DFT results

Crystal	Space group	measured	Method	Remark	E_form [eV/atom]
AuPdY2	P4/mmm	-	DFT-r2SCAN	-	-0.90
Ni9PdAl2	P4/mmm	-	DFT-r2SCAN	-	-0.25
In2SnO5	Cmcm	-	DFT-r2SCAN	-	-1.80
NpCm2O6	P-3m1	-	r2SCAN+U	-	-3.38
CdCs2Br2Cl2	I4/mmm	-	r2SCAN+rVV10	-	-1.85
InPbTlCl6	P312	-	r2SCAN+rVV10	-	-1.37
Sn3AsTe2	C2/c	-	r2SCAN+rVV10	-	-0.18
Al2Ga2P3Sb	P3m1	-	DFT (LDA)	doubtful: it includes the strain energy of another functional's geometry	-0.38
Ga5RuCo4	P4/mmm	-	DFT-r2SCAN	-	-0.21
AlRh2Fe	P4/mmm	-	RPA@PBEsol	doubtful: it includes the strain energy of another functional's geometry	-0.64
Fe2Ge	P-3m1	-	DFT-r2SCAN	-	0.04
La2Mg4RhAg	Amm2	-	DFT-r2SCAN	-	-0.36
diaspore (aluminum oxide hydroxide)	Pnma	formation enthalpy -238.4 kcal/mol (diaspore)	r2SCAN+rVV10	-	-2.55
Ru2LuB2	I4/mmm	-	DFT-PBEsol	-	-0.44
Sr2Al2O5	Ima2	-	DFT-r2SCAN	-	-3.21
SnAlGa5	P4/mmm	-	DFT-r2SCAN	-	0.14